Computed values

Compound; Space group; Method; Result
InHfNbO6 (indium hafnium niobium oxide); P-31c; r2SCAN shifted to the HSE06 gap; "refractive index at 589 nm (across c) 2.23; refractive index at 589 nm (along c) 2.08"
Ba2Zn2P3 (barium zinc phosphide); C2/m; r2SCAN+rVV10 shifted to the HSE06 gap; "refractive index at 589 nm (along b) 3.58; refractive index at 589 nm (nearly perpendicular to the bc plane) 3.84; refractive index at 589 nm (at 6° from c) 3.98"
BaPbBe2F8; C2/m; r2SCAN shifted to the HSE06 gap; "refractive index at 589 nm (along a) 1.52; refractive index at 589 nm (along b) 1.53; refractive index at 589 nm (perpendicular to the ab plane) 1.55"
Na3LiSn2O6 (sodium lithium tin oxide); C2/m; r2SCAN shifted to the HSE06 gap; "refractive index at 589 nm (perpendicular to the ab plane) 1.76; refractive index at 589 nm (along b) 1.81; refractive index at 589 nm (along a) 1.82"
K4AsH; C2/c; r2SCAN+rVV10 shifted to the HSE06 gap; "refractive index at 589 nm (at 13° from a) 2.26; refractive index at 589 nm (along b) 1.93; refractive index at 589 nm (at 51° from c) 2.36"
Ca3InSb3 (calcium indium antimonide); Pnma; r2SCAN+rVV10 shifted to the HSE06 gap; "refractive index at 589 nm (along a) 4.31; refractive index at 589 nm (along b) 4.57; refractive index at 589 nm (along c) 4.23"
NaGa2I3; I4/mmm; r2SCAN+rVV10 shifted to the HSE06 gap; "refractive index at 589 nm (across c) 3.03; refractive index at 589 nm (along c) 2.71"
Na3Dy2BiTe6 (sodium dysprosium bismuth telluride); C2/m; r2SCAN+rVV10 shifted to the HSE06 gap; "refractive index at 589 nm (perpendicular to the ab plane) 3.05; refractive index at 589 nm (along b) 3.39; refractive index at 589 nm (along a) 3.40"
Rb3Pa3UN8 (rubidium protactinium uranium nitride); R-3m; r2SCAN shifted to the HSE06 gap + spin-orbit coupling; "refractive index at 589 nm (across c) 2.59; refractive index at 589 nm (along c) 2.09"
Ti2PdPtSn2; Pm; r2SCAN shifted to the HSE06 gap; "refractive index at 589 nm (along b) 6.51; refractive index at 589 nm (at 44° from a) 6.47; refractive index at 589 nm (at 34° from c) 6.65"
CsVBr3 (cesium vanadium bromide); P6_3/mmc; r2SCAN+U+rVV10 shifted to the HSE06 gap; "refractive index at 589 nm (across c) 1.86; refractive index at 589 nm (along c) 1.90"
Ba3Lu4O9; R3; r2SCAN shifted to the HSE06 gap; "refractive index at 589 nm (across c) 1.99; refractive index at 589 nm (along c) 2.02"
CsMgAuS2 (cesium magnesium gold sulfide); Cmme; r2SCAN+rVV10 shifted to the HSE06 gap; "refractive index at 589 nm (along a) 2.31; refractive index at 589 nm (along b) 2.22; refractive index at 589 nm (along c) 2.33"
NaAgVBr6 (sodium silver vanadium bromide); C2; r2SCAN+U+rVV10 shifted to the HSE06 gap; "refractive index at 589 nm (at 33° from a) 1.77; refractive index at 589 nm (along b) 2.32; refractive index at 589 nm (at 36° from c) 2.70"
Ag2PbHgCl6 (silver lead mercury chloride); R3; r2SCAN+rVV10 shifted to the HSE06 gap; "refractive index at 589 nm (across c) 2.14; refractive index at 589 nm (along c) 2.10"
KUTaO6 (potassium uranium tantalum oxide); Imma; r2SCAN shifted to the HSE06 gap; "refractive index at 589 nm (along a) 2.03; refractive index at 589 nm (along b) 2.03; refractive index at 589 nm (along c) 2.00"
C14H14N4S4; C2/c; r2SCAN+rVV10 shifted to the HSE06 gap; "refractive index at 589 nm (at 43° from c) 1.80; refractive index at 589 nm (at 18° from a) 1.90; refractive index at 589 nm (along b) 2.03"
CrPaTe4 (chromium protactinium telluride); C2/m; r2SCAN+rVV10 shifted to the HSE06 gap; "refractive index at 589 nm (at 12° from a) 3.52; refractive index at 589 nm (at 15° from c) 4.03; refractive index at 589 nm (along b) 4.42"
Ca2MnAs2 (calcium manganese arsenide); Cmc2_1; r2SCAN shifted to the HSE06 gap; "refractive index at 589 nm (along a) 3.53; refractive index at 589 nm (along b) 3.67; refractive index at 589 nm (along c) 3.57"
CaOsBr6 (calcium osmium bromide); C2/m; r2SCAN+rVV10 shifted to the HSE06 gap; "refractive index at 589 nm (along b) 2.20; refractive index at 589 nm (at 51° from c) 2.20; refractive index at 589 nm (at 30° from a) 2.33"
C18H12CuIN6S2; P-1; r2SCAN+rVV10 shifted to the HSE06 gap; "refractive index at 589 nm (at 46° from c) 1.83; refractive index at 589 nm (at 9° from a) 1.93; refractive index at 589 nm (at 35° from b) 2.24"
RhF5 (rhodium(V) fluoride); C2/c; r2SCAN+rVV10 shifted to the HSE06 gap; "refractive index at 589 nm (at 53° from a) 1.93; refractive index at 589 nm (along b) 2.24; refractive index at 589 nm (at 30° from c) 2.34"
MoFeLiO4Cl; P2_1/m; r2SCAN+U shifted to the HSE06 gap; "refractive index at 589 nm (at 12° from a) 2.00; refractive index at 589 nm (along b) 2.00; refractive index at 589 nm (at 13° from c) 2.10"
MnMgLa2Sr2O8; P4/mmm; r2SCAN+U shifted to the HSE06 gap; "refractive index at 589 nm (across c) 2.33; refractive index at 589 nm (along c) 2.36"
RbTl2NbBr8 (rubidium thallium niobium bromide); P2/m; r2SCAN+rVV10 shifted to the HSE06 gap; "refractive index at 589 nm (at 4° from c) 1.41; refractive index at 589 nm (along b) 1.55; refractive index at 589 nm (nearly perpendicular to the bc plane) 2.51"
IrTe6Cl3; R-3c; r2SCAN+rVV10 shifted to the HSE06 gap; "refractive index at 589 nm (across c) 3.76; refractive index at 589 nm (along c) 4.22"
Cs3Bi2F9; P321; r2SCAN shifted to the HSE06 gap; "refractive index at 589 nm (across c) 1.56; refractive index at 589 nm (along c) 1.55"
CsCN3O6; P2_1/c; r2SCAN shifted to the HSE06 gap; "refractive index at 589 nm (nearly perpendicular to the ab plane) 1.75; refractive index at 589 nm (along b) 1.82; refractive index at 589 nm (at 7° from a) 1.99"
MnGe2Cl6; C2/m; r2SCAN+U+rVV10 shifted to the HSE06 gap; "refractive index at 589 nm (at 30° from c) 2.10; refractive index at 589 nm (at 27° from a) 2.19; refractive index at 589 nm (along b) 2.24"
CaTiSn(PO4)3; R3c; r2SCAN+U shifted to the HSE06 gap; "refractive index at 589 nm (across c) 1.67; refractive index at 589 nm (along c) 1.71"
KCuGaF6 (potassium copper gallium fluoride); P2_1/c; r2SCAN shifted to the HSE06 gap; "refractive index at 589 nm (at 4° from a) 1.42; refractive index at 589 nm (along b) 1.43; refractive index at 589 nm (nearly perpendicular to the ab plane) 1.46"
NpNa2TeO7; Ama2; r2SCAN shifted to the HSE06 gap; "refractive index at 589 nm (along a) 1.93; refractive index at 589 nm (along b) 1.95; refractive index at 589 nm (along c) 1.93"